Computed values

With GFN1-xTB (tight binding), we obtain for rhombohedral In$_5$PAs$_4$ [R3m, no. 160] a unit cell volume (hexagonal axes) of 832.8 Å³, a number of atoms in the cell of 30 and a volume per atom of 27.76 Å³.

With r²SCAN+SOC, we obtain for orthorhombic Ta$_5$Mo$_3$ [Cmmm, no. 65] a unit cell volume (Z = 2) of 272.2 Å³.

Calculations on trigonal PbMgZn$_2$Te$_4$ [P3m1, no. 156] with PBEsol yield a unit cell volume (Z = 1) of 264.1 Å³.

With r2SCAN, we obtain for orthorhombic Ca$_2$PbTe$_3$ [Immm, no. 71] a unit cell volume (12 atoms) of 401.6 Å³.